First-principles data

cubic Laves phase HfCo2 by GGA-PBEsol => density of states within about 0.2 eV of the Fermi level 1.338 states/eV per atom, spin polarisation near the Fermi level 0.95 %, shear modulus (Hill average) 104.4 GPa, Young's modulus (Hill average) 265.2 GPa, elastic constant C11 306.7 GPa, elastic constant C12 135.1 GPa; vs experiment: C11 = 256 GPa
Ti2TaNbC4 [Pmmm] by HSE06 hybrid DFT => density of states within about 0.2 eV of the Fermi level 0.213 states/eV per atom
TiVPd2Si4 [P4/mmm] by HSE06 hybrid DFT => density of states within about 0.2 eV of the Fermi level 0.469 states/eV per atom
Cs3ZnF6 [P-1] by vdW-DF3-opt1 => density of states within about 0.2 eV of the Fermi level 0.668 states/eV per atom
LaCr2Si2C [P4/mmm] by HSE06 hybrid DFT => density of states within about 0.2 eV of the Fermi level 0.299 states/eV per atom
TiHf4 [R-3m], at the lattice parameters of TiTa4 by TASK => density of states within about 0.2 eV of the Fermi level 1.365 states/eV per atom
Ti2PtPd [Cmmm] by optB88-vdW => density of states within about 0.2 eV of the Fermi level 1.128 states/eV per atom, mean Fermi velocity 3.636 10⁵ m/s
LuInSn2 [P4/nmm], +4.5% shear strain between [110] and [001] by HSE06 hybrid DFT => density of states within about 0.2 eV of the Fermi level 0.395 states/eV per atom, energy relative to the unstrained cell 4.309 meV/atom, shear stress 1.036 GPa
BaMgAl [I4/mmm], +2% uniaxial strain along [110] by HSE06 hybrid DFT => density of states within about 0.2 eV of the Fermi level 0.579 states/eV per atom, energy relative to the unstrained cell 1.870 meV/atom, uniaxial stress, positive in tension 0.853 GPa
Ti2WSi2, thin (101)-oriented layer, about 11 Å thick, orientation given in the ordered crystal's axes, with zirconium in place of the outermost titanium by HSE06 hybrid DFT => density of states within about 0.2 eV of the Fermi level 0.323 states/eV per atom
(11-20) YZrCu2Ga2 surface [P-6m2], thickness t = 8.5 Å by vdW-DF2 => density of states within about 0.2 eV of the Fermi level 0.974 states/eV per atom
Ru3PdGa4 [R-3m] by GGA-PBEsol => density of states within about 0.2 eV of the Fermi level 0.329 states/eV per atom